First-principles data

crystal & symmetry & method & result \\
\hline
NaMnF4 & P21/c & r2SCAN+U & elastic constant (C46) -15.5 GPa \\
Dy2ZrS5 & Pnma & r2SCAN meta-GGA & elastic constant (C44) 53.1 GPa; elastic constant (C55) 52.7 GPa; elastic constant (C66) 49.8 GPa \\
Cu2InGaTe4 & I-42m & r2SCAN+rVV10 & elastic constant (C11) 75.4 GPa; elastic constant (C12) 45.0 GPa; elastic constant (C13) 44.8 GPa; elastic constant (C33) 75.5 GPa; elastic constant (C44) 33.4 GPa; elastic constant (C66) 33.8 GPa \\
Na2Nb4O7(SeO3)4 & P-1 & r2SCAN meta-GGA & elastic constant (C11) 125 GPa; elastic constant (C12) 37.3 GPa; elastic constant (C13) 32.9 GPa; elastic constant (C22) 134 GPa; elastic constant (C23) 24.3 GPa; elastic constant (C33) 149 GPa \\
W2Pd3Pt4 & C2/m & r2SCAN meta-GGA & elastic constant (C44) 151 GPa; elastic constant (C55) 100 GPa; elastic constant (C66) 162 GPa; elastic constant (C15) 30.6 GPa; elastic constant (C25) -3.5 GPa; elastic constant (C35) -35.3 GPa \\
SrCaZnAsP & Cmc21 & r2SCAN meta-GGA & elastic constant (C44) 32.3 GPa; elastic constant (C55) 40.9 GPa; elastic constant (C66) 46.3 GPa \\
triclinic CuWO4 & - & r2SCAN meta-GGA & elastic constant (C44) 78.0 GPa; elastic constant (C55) 56.5 GPa; elastic constant (C66) 74.6 GPa; elastic constant (C14) -6.2 GPa; elastic constant (C15) -54.6 GPa; elastic constant (C16) -38.0 GPa \\
InSiSe3 & C2/m & r2SCAN+rVV10 & elastic constant (C11) 34.1 GPa; elastic constant (C12) 21.9 GPa; elastic constant (C13) 20.6 GPa; elastic constant (C22) 109 GPa; elastic constant (C23) 15.4 GPa; elastic constant (C33) 30.9 GPa \\